DFT results

At the r2SCAN with HSE06 band edges level, an interstitial Li atom (Li_i) in Sc2(CN2)3 (space group R-3c, no. 167) (remark: further charges may be stable) shows a ZPL position for hole capture by a center of charge 0 of 4.06 eV. According to DFT-HSE06, triclinic BiNbO4 has a high-frequency relative permittivity of 5.35, an optical index n of 2.31, a double refraction of 0.107, a reflectance in the transparent region below the gap of 0.157 and an electronic part of the polarisability (α_el) of 11.7 Å³ per formula unit. According to DFT (LDA), SiC2N4 (space group Pn-3m, no. 224) (at 1 GPa) has an average ε_∞ of 2.616, an orientationally averaged refractive index in the long-wavelength limit of 1.617 and a refractive index difference n_e − n_o of 0.000. At the DFT-r2SCAN level, CaSc2O4 (space group Pnma, no. 62) (absolute temperature 600 K) shows a frequency below which phonons contribute 50% of κ_L of 106 cm^-1 and a frequency below which phonons contribute 90% of κ_L of 299 cm^-1.